| Crystal | Symmetry | Theory | Remark | Result |
|---|---|---|---|---|
| K2ZnI4 | #63 | r2SCAN+rVV10 | - | total magnetic moment per formula unit 0.00 μB |
| Ba2MnNi2 | #164 | r2SCAN+rVV10 | - | total magnetic moment 0.00 μB/formula unit |
| TbFeO3 | Pnma | PBE0 | in its own antiferromagnetic order; 4f moments left out | net magnetic moment 0.00 μB/formula unit |
| NaKMnF4 | I4mm | GGA-PBEsol | another spin order may be lower | magnetic moment 5.00 μB per formula unit |